Calculated properties

compound; space group; functional; result
RuZrRhScTe2; R3m; PBEsol; "calculated density 8.13 g/cm3; energy above the convex hull of competing phases 39 meV per atom"
Al2ZnAu8; C2/m; r2SCAN; "mean atoms-in-molecules (AIM) charge on Au -0.57 e; mean atoms-in-molecules (AIM) charge on Zn 0.64 e; mean atoms-in-molecules (AIM) charge on Al 1.98 e"